First-principles data

Q: What does HSE06 give for SrMg5As4 (space group P2/m)?
A: The computed smallest direct gap is 1.84 eV.